Simulation summary

Pt2Co2SiPd3 (Pm) was studied in r2SCAN+rVV10 (remark: another spin order may be lower), where its total magnetic moment per formula unit equals 4.69 μB. Within GGA-PBE, CaLa₂P₂Cl₂ (R3̄m) is found to have a total spin moment of 0.00 μB per formula unit. Within LDA, cubic SrVO₃ (Pm3̄m) (remark: doubtful) is found to have a magnetic moment of 0.20 μB per formula unit. Within MS2, RuNi₂Cd (Fm3̄m) (remark: another spin order may be lower) is found to have a net moment per formula unit of 2.34 μB. Within r2SCAN+rVV10, elpasolite Cs2LiLaCl6 (Fm-3m) is found to have a total magnetic moment of 0.00 μB/formula unit. Within SOGGA, V₂Co₄PtGeSi₄ (I4mm) (remark: another spin order may be lower) is found to have a net magnetic moment of 2.29 μB/formula unit. Within r²SCAN, In₃₆GaBi₃₅O (Cm) is found to have a total spin moment of 0.00 μB/formula unit. Within r2SCAN+rVV10, Co₄InAs₃ (Imm2) is found to have a net moment per formula unit of 0.28 μB.